{"formula": "NbNi5", "sg": "Cmmm", "xc": "HSE03", "cell volume [Å³]": 137.9, "number of atoms in the cell": 12, "volume per atom [Å³]": 11.49}
{"formula": "ordered Zr0.5Ti1.5Cu", "sg": "P4mm", "xc": "DFT (r2SCAN)", "cell volume [Å³]": 97.08, "number of atoms in the cell": 6}
{"formula": "LaYCd4", "sg": "Pmmm", "xc": "DFT (r2SCAN)", "cell volume (Z = 1) [Å³]": 153.2}
{"formula": "TiMo5Al2", "sg": "P-4m2", "xc": "hybrid DFT (HSE06)", "cell volume (Z = 1) [Å³]": 120.3}
{"formula": "ScAl2N3", "sg": "Cmc2_1", "xc": "DFT (PBEsol)", "cell volume [Å³]": 276.5, "number of atoms in the cell": 24}
{"formula": "Ti2ZrVGe2", "sg": "P-4m2", "xc": "HSEsol", "cell volume (6 atoms) [Å³]": 97.76}
{"formula": "V2IrCu", "sg": "P4/mmm", "xc": "r2SCAN+SOC", "cell volume [Å³]": 52.69, "number of atoms in the cell": 4}
{"formula": "MoW3Te8", "sg": "Pm", "xc": "r2SCAN+D3(BJ)", "cell volume (12 atoms) [Å³]": 312.5}
{"formula": "CsSc3(SeO3)2F6", "sg": "P-3m1", "xc": "DFT (r2SCAN)", "cell volume (Z = 1) [Å³]": 299.3}
{"formula": "LaLu3Cr6O24", "sg": "P-1", "xc": "DFT (r2SCAN)", "cell volume (68 atoms) [Å³]": 1248}
{"formula": "K2RuClBr5", "sg": "I4mm", "xc": "hybrid DFT (HSE06)", "cell volume (Z = 2) [Å³]": 566.2, "volume per atom [Å³]": 31.45}
{"formula": "Zn2Ti2SnO7", "sg": "Cmc21", "xc": "DFT (r2SCAN)", "cell volume [Å³]": 656.6, "number of atoms in the cell": 48}
{"formula": "Sc4SiPS2", "sg": "Cmme", "xc": "DFT (PBEsol)", "cell volume [Å³]": 577.4, "number of atoms in the cell": 32}
{"formula": "ordered Hf0.5Zr0.5VS4", "sg": "P1", "xc": "DFT (PBEsol)", "cell volume [Å³]": 209.2, "number of atoms in the cell": 12}
{"formula": "BaZr2F10", "sg": "C2/m", "xc": "PBE0", "cell volume [Å³]": 451.9, "number of atoms in the cell": 26}
{"formula": "Au3IrOF4", "sg": "P1", "xc": "DFT (r2SCAN)", "cell volume [Å³]": 386.1, "number of formula units Z": 3}